Computed values

Calculations on Mg2Ir2Si [C2/c] with r2SCAN yield a closest Ir–Si contact distance of 2.31 Å and a closest Mg–Ir contact distance of 2.73 Å.
Calculations on Mg2SnSe4 [No. 227] (biaxially strained by +1.6% in the (001) plane) with r2SCAN yield an average volume per atom of 25.0 A^3/atom.
Calculations on Bi2ReO6 [No. 139] with r2SCAN yield a formation energy of -1.53 eV atom⁻¹.
Calculations on BaV(PO4)2 [No. 2] with HSE06 yield a theoretical E_g (direct) of 2.67 eV.
With HSE06, we obtain for PdSn(10-10) [No. 194] (10.6 Å thick) an electronic density of states near the Fermi level (within about 0.2 eV) of 0.402 states/eV per atom.
With r2SCAN, we obtain for AuInS2 [No. 166] (600 K) an ω at 50% κ_ph accumulation (100 nm grains) of 46 cm-1 and an ω at 90% κ_ph accumulation (100 nm grains) of 132 cm-1.
Calculations on CuFeBr2I2 [No. 1] (ε_biax = +2% in the (010) plane, all other strains zero) with PBEsol yield a m_h* (harmonic average over directions) of 1.220 m₀, a maximum spin magnetic moment on a single atom of 3.477 μ_B, a ΔE vs. the undeformed cell of 1.733 meV/atom and an average in-plane normal stress (+ tensile, − compressive) of 0.413 GPa.
Calculations on LaLuO3 [Pmn21] with r2SCAN+D3(BJ)-ATM yield an electron effective mass m* of 0.69 m₀.